crystal & symmetry & theory & result \\
\hline
SmPt3B & P4mm & r2SCAN & cell volume V 80.70 Å³; number of atoms in the cell 5 \\
orthorhombic germanium disulphide & Fdd2 & r2SCAN+rVV10 & cell volume V 1824 Å³; number of formula units Z 24 \\
AgAuGa2 & Fm-3m & PBEsol & cell volume V 271.0 Å³; number of atoms in the cell 16 \\
AlBInN3 & P3m1 & PBEsol & cell volume V 62.83 Å³; number of atoms in the cell 6; volume per atom 10.47 Å³ \\